With r2SCAN+U, we obtain for MnP2O7 (P21/c) a V_zz(Mn) of -0.82 ×10²¹ V/m², a quadrupole asymmetry parameter for manganese of 0.97, an absolute value of eQV_zz/h at the manganese nucleus of 6.54 MHz and a highest-frequency Mn NQR line of 1.74 MHz.

With r2SCAN meta-GGA, we obtain for U4Os7Si6 (Im-3m) a volume of 16 Å³ per atom.

Calculations on GaLaGeH (P3m1) with r2SCAN meta-GGA yield an enthalpy of formation of -0.6 eV per atom.

With r2SCAN meta-GGA, we obtain for IrRu11Ba20O48 (Pm) an average net Bader charge per Ba atom of 1.61 e, an average net Bader charge per Ru atom of 1.90 e, an average net Bader charge per Ir atom of 1.61 e and an average net Bader charge per O atom of -1.14 e.

With TPSS, we obtain for SiGe (P-3m1) (+1.5% biaxial strain in the (0001) plane, other dimensions held) a strain energy per atom of -1.565 meV/atom and a direction-averaged in-plane stress σ_ip (positive for tension) of 3.029 GPa.

Calculations on GdCl2F (C2/c) with r2SCAN shifted to the HSE06 gap yield a refractive index for 589 nm light polarised parallel to the b-axis of 1.74, a principal index of refraction at λ = 589 nm with vibration direction 11° from c of 1.76 and an index of refraction at 589 nm along a principal axis tilted 31° from a of 1.80.

With PET-OMAD-S (machine-learned potential), we obtain for PdO2F (C2221) (+1.5% biaxial strain in the (010) plane) a strain energy per atom of 2.377 meV/atom and a direction-averaged in-plane stress σ_ip (positive for tension) of 2.073 GPa.

Calculations on substitutional Bi on the Pb site (Bi_Pb) in tetragonal TiPbO3 (in the growth that favours it most) with r2SCAN with HSE06 band edges (remark: further charges may be stable) yield a formation energy (E_F = E_g/2) of -0.25 eV.

With r2SCAN+U, we obtain for LiGaUBr6 (P-31c) an energy above the hull (EAH) of 99 meV/atom and a density ρ of 4.46 g/cm3.

With r2SCAN+SOC, we obtain for p-type carriers in Bi3AsS6 (Cmc21) (remark: The undoped crystal's own electrons and holes change the coefficient by 10 μV/K or more up to 10¹⁸ per cm³ at 900 K, and the second set's often at heavier doping and lower temperature too. Those values hang on the gap, and on giving electrons and holes the same relaxation time. r2SCAN usually makes a gap too narrow. HSE06 gives these bands a gap of 1.38 eV) a 600 K Seebeck coefficient when doped to 1e+18 carriers per cubic centimeter of 729 μV K⁻¹, a 600 K Seebeck coefficient when doped to 1e+19 carriers per cubic centimeter of 531 μV K⁻¹, a 600 K Seebeck coefficient when doped to 1e+20 carriers per cubic centimeter of 333 μV K⁻¹ and a 600 K Seebeck coefficient when doped to 1e+21 carriers per cubic centimeter of 135 μV K⁻¹.

Calculations on a missing Bi atom (V_Bi) in InBiBa2Se5 (Cmc21) (in the growth that favours it most) with r2SCAN+rVV10 with HSE06 band edges (remark: further charges may be stable) yield a formation energy (E_F = E_g/2) of 1.68 eV.

Calculations on a neutral missing Nb atom (V_Nb) in NbFeF6 (Fm-3m) (32-atom cell, from the pure elements) with DFT (PBEsol) yield a ΔE_f of 5.5 eV.

With r2SCAN with HSE06 band edges, we obtain for a missing S atom (V_S) in InMg2AgS4 (I-42m) (in the growth that favours it most) (remark: further charges may be stable) a formation energy (E_F = E_g/2) of 2.37 eV.

Calculations on orthorhombic YCuS2(100) with a hexagonal Nd(0001) overlayer with r2SCAN+rVV10 with HSE06 band edges (remark: this method failed a lab check: a barrier's change between two metals on one substrate; 4f levels left out) yield an electron Schottky barrier of 0.41 eV and a hole Schottky barrier of 2.24 eV.

Calculations on the (10-4) surface of CaFeF5 (P21/c) (ending in 2 F over CaFeF, from the bulk band edges) with r2SCAN+U yield a CBM depth below vacuum of 4.5 eV.

Calculations on V2MoRh3 (P4/mmm) with r2SCAN meta-GGA yield a CIE 1976 lightness of 86, an a* value of -1, a CIE b* of 1 and a chroma (C*_ab) of 1.